crystal, symmetry, method, result
tetragonal CrNiRh2 intermetallic, "P4/mmm, No. 123", DFT (r2SCAN), energy above the convex hull 28 meV per atom; cohesive energy of the solid 4.84 eV/atom; total DOS at the Fermi energy 0.96 per eV per atom; Sommerfeld constant without mass enhancement 9.08 mJ/(mol K²); density ρ 10.22 g/cm³
rhombohedral barium magnesium gold silicide Ba2MgAu6Si, "R-3m, No. 166", DFT (r2SCAN), energy above the convex hull 85 meV per atom; cohesive energy of the solid 3.69 eV/atom; total DOS at the Fermi energy 0.38 per eV per atom; Sommerfeld constant without mass enhancement 8.9 mJ/(mol K²); density ρ 10.24 g/cm³; DFT+SOC formation energy -0.590 eV/atom